Computed values

Q: What does r2SCAN+rVV10 give for the (011) face of TcI3 (technetium triiodide) (space group Pmmn)?
A: The γ_surf is 0.21 J m⁻².

Q: What does DFT-r2SCAN give for the (10-10) face of Ga3Ca3Ge3O14 (space group P321) (top layer O, then Ca)?
A: The γ_surf is 0.88 J m⁻².

Task: estimate the PET-MAD-S 1.6 (machine-learned potential) result for the (100) face of Zn3Ag4 (space group I4/mmm) (4.6 Å slab).
Answer: γ_surf 1.10 J m⁻²

Task: estimate the DFT-r2SCAN result for the (31-40) face of Zn6Ba2Ge3 (space group P-62m) (remark: perhaps lowered by a distortion).
Answer: γ_surf 0.70 J m⁻²